Crystal, Space group, Theory, Remark, Result
NaK3O, P6_3/mmc, r2SCAN+rVV10, -, unit cell volume (10 atoms) 431.9 Å³; volume per atom 43.19 Å³
In7ScO12, C2/c, r2SCAN, -, volume of the unit cell 1037 Å³; number of atoms in the cell 80; volume per atom 12.96 Å³
Hf3Ba3Si2O13, P-62m, r2SCAN, -, volume of the unit cell 605.6 Å³; number of atoms in the cell 42; volume per atom 14.42 Å³
Zn2AgI5, P1, PBEsol, doubtful: it relaxed to a cell whose proportions differ from the given one's by over 8%, cell volume V (8 atoms) 292.1 Å³; volume per atom 36.51 Å³